Simulation summary

r²SCAN+rVV10 predicts that AgYSe2 [P2_12_12_1, No. 19] has a unit cell volume of 392.2 Å³, a number of formula units Z of 4 and a volume per atom of 24.51 Å³.
AM05 gives Al3Cu2CoSc3 [P-62m, No. 189] a unit cell volume of 143.7 Å³, a number of atoms in the cell of 9 and a volume per atom of 15.97 Å³.
DFT-HSE06 predicts that Li4CoO4 [Cmcm] has a unit cell volume (36 atoms) of 346.3 Å³ and a volume per atom of 9.620 Å³.
DFT-r2SCAN gives ZnPt6Fe [P4/mmm, No. 123] a unit cell volume of 117.9 Å³ and a number of formula units Z of 1.
DFT-PBE predicts that NaCl-type barium selenide has a unit cell volume of 296.2 Å³ and a number of atoms in the cell of 8.
DFT-r2SCAN gives InBi2O4Br [P4/mmm, No. 123] a unit cell volume of 135.2 Å³ and a number of formula units Z of 1.
SevenNet-0 (machine-learned potential) gives Mg2PbSe2Te [Cmc21] a unit cell volume (24 atoms) of 784.6 Å³ and a volume per atom of 32.69 Å³.
DFT-HSE06 gives Ni2TaTi3 [Fmm2, No. 42] a unit cell volume (24 atoms) of 353.1 Å³ and a volume per atom of 14.71 Å³.
DFT-PBEsol gives Nb4Ti2CN5 [P3m1, No. 156] a unit cell volume (12 atoms) of 125.1 Å³ and a volume per atom of 10.42 Å³.
optPBE-vdW predicts that PoTe3Cl4 [Cm, No. 8] has a unit cell volume (16 atoms) of 508.8 Å³.
DFT-PBEsol gives C40 niobium disilicide a unit cell volume (9 atoms) of 129.4 Å³ and a volume per atom of 14.37 Å³.
HSE12s+SOC gives Pd5ScSb [P4/mmm, No. 123] a unit cell volume of 119.3 Å³ and a number of formula units Z of 1.